Computed values

Na3SbO3 (I-43m), hole trapped by its own lattice distortion
functional: r2SCAN
trapping energy E_trap: 0.45 eV
level energy relative to the VBM (E − E_VBM): 1.06 eV
structural distortion energy ΔE_dist: 0.61 eV

AlMn3Zr2 (C2/m)
functional: r2SCAN
stiffness coefficient c46: 4.1 GPa

ZnVCaF6 (P312), (0001) in-plane biaxial strain of +1.2%
functional: HSE06
softest optical mode frequency at q = 0 (negative if unstable): 122.4 cm^-1

Ge2Sb2Te5(0001) (P-3m1) on MgAl2C2(0001) (P-3m1)
functional: r²SCAN+rVV10 with HSE06 band edges
VBM of the film relative to the substrate: 0.16 eV
CBM of the film relative to the substrate: -2.04 eV

NiCoIrTa (I-4m2)
functional: MACE-MPA-0 (machine-learned potential)
bulk elastic modulus: 246 GPa

TiCa4N4 (P-1), substitutional oxygen impurity at the nitrogen site, atomic position 2i: 0.12, 0.17, 0.57
functional: HSE06
(0/+) defect level above the top of the valence band: 2.28 eV
(0/+) defect level below the bottom of the conduction band: 0.20 eV

Rb3InS3 (C2/m)
functional: r²SCAN+rVV10
stiffness coefficient c46: 2.8 GPa

C16H12F3NO2 (P-1)
functional: r²SCAN+rVV10
distance between the nearest carbon and hydrogen atoms: 1.08 angstrom
distance between the nearest oxygen and nitrogen atoms: 1.22 angstrom
dNN(C–C): 1.34 angstrom
distance between the nearest carbon and fluorine atoms: 1.34 angstrom

AuZrCl6 (P-1), (010) in-plane biaxial strain of -3%
functional: optB88-vdW
calculated Eg: 0.00 eV

TlKS (P2_1/m)
functional: PBEsol
calculated smallest valence-to-conduction band gap at the same k-point: 1.660 eV

interface between Ag and AlGaN2(10-10)
functional: r2SCAN
areal energy density of the interface: 2.15 J/m2

Sn3Al3Zn6Zr4 (Fmmm)
functional: OFR2
DOS near EF (about ±0.4 eV): 0.300 states/eV per atom

RbYSi2O6 (C2/c)
functional: r2SCAN
Rb 4p PDOS per atom integrated over occupied states: 5.9
band center ε_4p − E_VBM of occupied Rb states: -8.30 eV
Y 4d PDOS per atom integrated over occupied states: 1.2
band center ε_4d − E_VBM of occupied Y states: -2.71 eV
Si 3p PDOS per atom integrated over occupied states: 0.9
band center ε_3p − E_VBM of occupied Si states: -4.07 eV

Mg2GaGe (P21/m)
functional: r2SCAN
absolute value of eQV_zz/h at the germanium nucleus: 10.0 MHz
Ge NQR frequency ν_NQR (highest line): 1.53 MHz

ErDyGeCl2 (P3m1)
functional: r²SCAN+rVV10
E_form: -1.95 eV per atom

LiNaF2 (R-3m)
functional: HSE06
calculated minimum direct energy gap: 9.60 eV
calculated electronic band gap Eg with SOC included: 9.58 eV